tetragonal yttrium vanadium selenide YVSe₄ (space group I4₁/a, no. 88) by r²SCAN (remark: without LO-TO splitting) → ω_max(Γ) 349 cm^-1
monoclinic Mg₂Ge₃O₈ (space group C2/m, no. 12) by r²SCAN → bulk modulus K 162 GPa
tetragonal Y-Co-Ru compound Y₃CoRu₂ (space group P4/mmm, no. 123) by r²SCAN + SOC → Co orbital moment for magnetization along the c axis 0.049 μB, local orbital moment on Co for spin quantisation along the a axis 0.051 μB, local orbital moment on Ru for spin quantisation along the a axis 0.001 μB
orthorhombic strontium iron oxide Sr₃Fe₂O₅ (space group Immm, no. 71), (001) facet, O-terminated, with Sr beneath by r²SCAN+U → outward displacement of the outermost O atoms relative to the slab centre -0.03 Å
tetragonal lanthanum nickel palladium boride La₂Ni₂Pd₄B (space group I4/mmm, no. 139) by r²SCAN → DOS within ~0.4 eV of E_F 0.399 states/eV per atom
tetragonal Ir-V-Al compound Ir₂VAl (space group P4/mmm, no. 123) by r²SCAN → heat of formation -0.81 eV per atom
tetragonal K₂CsTeF (space group P4/mmm, no. 123) by r²SCAN → r2SCAN E_g w/o SOC 2.61 eV
rock-salt NbN(100)/cubic ZnFe₂O₄(100) interface by r²SCAN+rVV10 (remark: this method failed a lab check: work of separation) → work of separation 2.37 J/m^2
WTa5C6 (space group C222) by r²SCAN → lowest Γ-point phonon frequency excluding acoustic modes (imaginary reported as negative) 79.63 cm^-1
orthorhombic Nb-Mo-Ir compound Nb₄Mo₃Ir (space group Pmmm, no. 47) by r²SCAN → mass per unit volume 10.69 g/cm3, average nearest-neighbor distance ⟨d_NN⟩ 2.758 Å, lattice parameter a 3.225 Å, lattice constant b 4.540 Å, length of lattice vector c 9.039 Å, average distance from the Ir site to its 8 nearest neighbors 2.787 Å
hexagonal ordered Ge₀.₅Si₀.₅ (space group P6̄m2, no. 187) by r²SCAN → atomic volume 21.4 Å³ per atom
trigonal AlB₃P₂As₂ (space group P3m1, no. 156), -1% biaxial strain in the (0001) plane by HSE06 → lowest Γ-point phonon frequency excluding acoustic modes (imaginary reported as negative) 70.77 cm^-1
orthorhombic BiTi₈O₇(010)/cubic NdSe(100) interface by r²SCAN+rVV10 → work of separation 1.35 J/m^2, shortest interatomic distance across the interface 2.33 Å, work function of BiTi₈O₇ minus that of NdSe 1.84 eV
trigonal La-Pd-Pt-Ga compound LaPdPtGa (space group P3̄m1, no. 164) by r²SCAN → density of states at the Fermi energy 0.46 per eV per atom
YAg2CuF8 (space group P-1) by HSE06 → computed single-spin-channel band gap 4.42 eV
tetragonal Hf-Mn-Rh compound Hf₃Mn₂Rh (space group P4/mmm, no. 123) by r²SCAN + SOC → Mn orbital moment for magnetization along the c axis 0.023 μB
Zr4MnCu (space group I422), u: 6.1, double counting: fixed, bands: r2scan, kelvin: 600 by r²SCAN+DMFT at 600 K with U = 6.1 eV and a fixed double counting → magnetic-ion PDOS normalized to the total DOS at the poorer DMFT gap edge (0 when the gap is absent or determined by a wide band) 0.00 %
monoclinic RbHC₄O₄Cl₆ (space group C2/c, no. 15) by r²SCAN+rVV10 → heat of formation -0.86 eV per atom
cubic Rh-Mn-In compound Rh₂MnIn (space group Fm3̄m, no. 225) by r²SCAN → rhodium 4d occupation number per atom 8.5, E_F-referenced center of mass of the occupied Rh 4d partial DOS -2.33 eV, manganese 3d occupation number per atom 5.4, E_F-referenced center of mass of the occupied Mn 3d partial DOS -2.85 eV, indium 5s occupation number per atom 1.2, E_F-referenced center of mass of the occupied In 5s partial DOS -6.46 eV
trigonal ordered VSe₁.₇₅S₀.₂₅ (space group P3m1, no. 156), spins ferromagnetic by HSE06+D3(BJ) (remark: doubtful: it includes the strain energy of another functional's geometry) → heat of formation -0.86 eV per atom
monoclinic silver cadmium plutonium oxide Ag₃Cd₂PuO₆ (space group C2/m, no. 12) by r²SCAN shifted to the HSE06 gap → refractive index at 10° from [001] at a wavelength of 589 nm 2.35, refractive index at 589 nm in a direction 39° from the b axis 2.36, refractive index for 589 nm light polarised at an angle of 41° to the a-axis 2.37
monoclinic rubidium erbium protactinium telluride Rb₂Er₂PaTe₆ (space group C2/m, no. 12) by HSE06 (remark: 4f levels left out) → computed direct band gap 2.22 eV
laitakarite (Bi₄Se₃) by HSE06 → computed band gap 0.00 eV
TiTa5Ir2 (space group P-4m2) by r²SCAN → optical dielectric constant (real part, 633 nm) 5.3, imaginary part of the dielectric constant at a wavelength of 633 nm 39